Pd2PtAu in #123 by DFT-HSE06 => cell volume V (4 atoms) 62.23 Å³
FeSi-type RuSi by MACE-MPA-0 (machine-learned potential) => cell volume V 105.3 Å³, number of formula units Z 4
CsLaSeTe in #160 by PET-OMAD-S (machine-learned potential) => cell volume V (hexagonal axes) 457.2 Å³, number of formula units Z 3
GeTe in #63 by r2SCAN+D4 => cell volume V 249.5 Å³, number of atoms in the cell 8, volume per atom 31.19 Å³
Sc3Sb2Te in C2/m by DFT-PBEsol (remark: doubtful: it relaxed to a cell whose proportions differ from the given one's by over 8%) => cell volume V (Z = 2) 293.3 Å³
HgZnS2 in Pna21 by vdW-DF3-opt1 => cell volume V 356.6 Å³, number of formula units Z 4
BaAu2HfSe4 in I222 by DFT-r2SCAN => cell volume V 466.8 Å³, number of atoms in the cell 16, volume per atom 29.17 Å³
SrZrTi2O7 in #5 by MACE-MPA-0+D3(BJ) (machine-learned potential) => cell volume V 330.0 Å³, number of formula units Z 2
Ba2LaTaO6 in #148 by vdW-DF => cell volume V (hexagonal axes, Z = 3) 513.2 Å³
Cu2ZnSnS4 in #121 by DFT-r2SCAN => cell volume V (Z = 2) 317.0 Å³
MnS in P63/mmc by PET-OMat-S (machine-learned potential) => cell volume V 60.21 Å³, number of atoms in the cell 4
Sc3Ni2Zn3 in #63 by DFT-r2SCAN => cell volume V 528.6 Å³, number of atoms in the cell 32, volume per atom 16.52 Å³